First-principles data

Within r2SCAN+U, monoclinic Li4Ti3O8 (space group C2, No. 5) is found to have a density of 3.46 g/cm³ and an energy above competing phases of 15 meV/atom.
zircon-type LuCrO4 was studied in r2SCAN+U, where its density equals 6.39 g/cm³.
Within r2SCAN, monoclinic LuHfF7 (space group P2_1, No. 4) is found to have a density of 6.04 g/cm³, an energy above competing phases of 12 meV/atom and a cohesive energy of 6.08 eV/atom.
orthorhombic ScI2F (space group Immm, No. 71) was studied in vdW-DF-cx, where its density equals 4.53 g/cm³ and its energy above competing phases equals 23 meV/atom.
tetragonal Cs2HF (space group P4/mmm, No. 123) was studied in PBEsol, where its density equals 4.259 g/cm³, its mean distance to the nearest neighbour equals 3.031 Å, its mean distance from F to its 6 nearest neighbours equals 3.031 Å and its mean distance from H to its 6 nearest neighbours equals 3.031 Å.
tetragonal Ba2LuCuO4 (space group P4/mmm, No. 123) was studied in r2SCAN, where its density equals 6.49 g/cm³ and its cohesive energy equals 5.70 eV/atom.
Within r2SCAN, tetragonal Cs4Ag2F11 (space group P4mm, No. 99) is found to have a density of 4.33 g/cm³ and a cohesive energy of 3.14 eV/atom.
Within r2SCAN+rVV10, monoclinic Zr3I5Cl (space group P2_1/m, No. 11) is found to have a density of 5.65 g/cm³, an energy above competing phases of 39 meV/atom and a cohesive energy of 4.12 eV/atom.
Within r2SCAN, tetragonal NbCo2Rh5 (space group P4/mmm, No. 123) is found to have a density of 11.07 g/cm³, a cohesive energy of 5.63 eV/atom and a states at Fermi level of 0.66 per eV per atom.
tetragonal CaPdPtSi2 (space group I4mm, No. 107) was studied in r2SCAN, where its density equals 7.34 g/cm³, its energy above competing phases equals 136 meV/atom, its cohesive energy equals 5.02 eV/atom and its states at Fermi level equals 0.37 per eV per atom.
monoclinic MgZnWN3 (space group Cc, No. 9) was studied in r2SCAN, where its density equals 6.98 g/cm³, its cohesive energy equals 4.80 eV/atom and its states at Fermi level equals 0.233 per eV per atom.
monoclinic BeP2O6 (space group C2, No. 5) was studied in r2SCAN, where its density equals 2.79 g/cm³, its energy above competing phases equals 6 meV/atom and its cohesive energy equals 5.57 eV/atom.